Calculated properties

barium tantalum nitride (Ba3Ta5N10) [Cm, No. 8]
functional: GGA-PBE
total spin moment: 0.00 μB per formula unit

intermetallic LaTi4Pd2 [Cmmm, No. 65]
functional: r²SCAN
magnetic moment: 0.00 μB per formula unit

BaGe2P2 [P42mc]
functional: r²SCAN
magnetic moment per formula unit: 0.00 μB

vanadium molybdenum fluoride (VMoF6) [R3, No. 146]
functional: r²SCAN+U
magnetic moment: 0.00 μB/formula unit

Mn2CoZnC [P4/mmm]
functional: GGA-PBE
magnetic moment per formula unit: 0.00 μB

copper gold sulfide (CuAu3S2) [R-3m, No. 166]
functional: r²SCAN
net moment: 0.00 μB/formula unit

copper iron oxide (CuFe5O8) [F-43m, No. 216]
functional: r²SCAN+U+rVV10
magnetic moment: 15.00 μB/formula unit

rutile VO2 [P42/mnm]
functional: GGA-PBE
magnetic moment per formula unit: 0.99 μB

intermetallic K4NaBa [P4mm, No. 99]
functional: revTPSS
total spin moment: 0.00 μB per formula unit

CuSnH2F8 [P-1, No. 2]
functional: r²SCAN+rVV10
net moment: 1.00 μB/formula unit

sodium copper telluride (NaCuTe) [P63/mmc, No. 194]
functional: r²SCAN+rVV10
total spin moment: 0.00 μB per formula unit

CsTa2WTeSe3S2 [Cm, No. 8]
functional: r²SCAN
total magnetization per formula unit: 0.00 Bohr magnetons